With r²SCAN, we obtain for BaNp2N4 (space group #227) a magnetisation μ0M of 0.37 T.
Calculations on Y2Pt3GaSi4 (space group #115) with r²SCAN yield an unscreened Drude plasma frequency ħω_p of 4.91 eV, a lowest unscreened intraband plasma energy over electric-field directions of 2.76 eV, an energy of the lowest plasmon mode of 17.46 eV, a percentage of solar radiation absorbed by an opaque slab of 45 %, a VLT (10 nm film) of 29 % and a spectral width of the hyperbolic regime of 0.00 eV.
Calculations on Rb3Ac2US6 (space group C2/m) with r2SCAN+rVV10 yield an electron m* (∥ b) of 0.48 m_e, an electron mass in a direction 8° away from the perpendicular to the b–c plane of 0.51 m_e and an effective mass mn* for electrons 8° away from the c axis of 0.64 m_e.
Calculations on dititanium nitride (Ti2N) (space group #227) with r²SCAN yield a net spin moment of 0.00 Bohr magnetons per atom.
Calculations on Li2SrAl2O2N2 (space group #84) with an estimate of Ce³⁺'s light (r2SCAN+U ΔSCF and a learned potential's force constants, scaled to measurement) yield an estimated Ce³⁺ 5d→4f emission energy of 2.40 eV.
With AM05, we obtain for TiIrCuAl (space group #216) an E_f of -0.64 eV per atom.
With HSE, we obtain for PbNd2S4 (space group #122) (remark: 4f levels left out) a calculated min. direct gap of 2.97 eV.
Calculations on TiNb2TaC4 (space group #123) with HSE yield a bulk modulus B of 326 GPa.
With HSE, we obtain for BaAuSF (space group Cmme) a calculated min. direct gap of 2.37 eV, a calculated fundamental gap including spin–orbit effects of 2.17 eV and a calculated smallest direct gap including spin–orbit coupling (SOC) of 2.19 eV.
With r2SCAN+rVV10, we obtain for Ba3YInS6 (space group R-3c) (at 600 K) an a-axis lattice thermal conductivity of a single 100 nm grain of 0.80 W/(m K), a b-axis lattice thermal conductivity of a single 100 nm grain of 0.80 W/(m K) and a grain-interior phonon thermal conductivity parallel to c at 100 nm grain size of 1.2 W/(m K).
Calculations on the ZrTe2–1L-PtS2 interface with r2SCAN+rVV10 yield an energy per unit area to separate the interface into unrelaxed slabs of 0.247 J/m2, an interface distance d of 3.47 Å, a contact work function of 5.037 eV and a change in E_vac after adding the 2D layer of 0.065 eV.
With r2SCAN+rVV10, we obtain for C2/m CuAl(11-2) on I-42d CuInS2(101) (remark: this method failed a lab check: work of separation) a work of interfacial separation of 1.40 J/m2.
With r²SCAN, we obtain for ScMnGa5 (space group #123) a G of 47.0 GPa, a tensile modulus of 118 GPa, a negative ratio of transverse to axial strain of 0.26, a crystal density of 6.34 g cm⁻³, a bulk modulus −V(∂P/∂V) of 80.7 GPa and a Ranganathan–Ostoja-Starzewski anisotropy index of 0.53.
Calculations on omega-hafnium (600 K) with r²SCAN yield a median MFP of heat-carrying phonons of 13 nm, a median group speed of heat-conducting phonon modes of 2.0 km/s and a median τ of heat-carrying phonons of 6.7 ps.
With r²SCAN, we obtain for BaSr14La (space group #123) a μ_Ba of 0.10 Bohr magnetons and a μ_La of 0.20 Bohr magnetons.
With r2SCAN with HSE06 band edges, we obtain for hydrogen at an interstitial site in BaPd(SO4)2 (space group #12) a zero-phonon line for hole capture in charge state 0 of 2.02 eV, a lattice reorganization energy λ (h⁺ capture, initial q = 0) of 1.07 eV, an average vibrational quantum for hole capture by a center of charge 0 of 73 meV, a S (Huang–Rhys, lower bound) for h⁺ capture at q = 0 of 14.7, a classical barrier ΔEb for non-radiative hole capture in the 0 charge state of 0.21 eV and an emission maximum assuming radiative hole capture by a center of charge 0 of 0.95 eV.
With r2SCAN+SOC, we obtain for Pt2B (space group #194) an E_f of -0.16 eV per atom.
Calculations on sodium on the scandium site in NaCl-type scandium monosulfide (1-in-16 replacement) with PET-OMat-S (machine-learned potential) yield a substitution energy E_sub of 0.53 eV.
Calculations on ZrNiPdZn (space group #216) with r²SCAN yield an optical dielectric constant (real part, 633 nm) of 4.7 and an imaginary part of the dielectric function at 633 nm of 12.
With r²SCAN, we obtain for rhombohedral Y2Fe17 a calculated band-gap energy of 0.00 eV.
Calculations on KHBr2 (space group #140) with GGA-PBEsol yield an E_f of -1.15 eV per atom.
Calculations on PdTeBrCl (space group #2) with HSE yield a calculated bandgap in the monolayer limit of 1.87 eV.
Calculations on TiSnO4 (space group #119) ((001) in-plane biaxial strain of +1.5%) with GGA-PBEsol yield an atomic volume of 12.8 A^3/atom.
Calculations on Sr2ZnPtO6 (space group #148) with r²SCAN yield a resistivity × MFP, worst axis of 49.0 ×10⁻¹⁶ Ω m² and a current spin polarisation P of -100 %.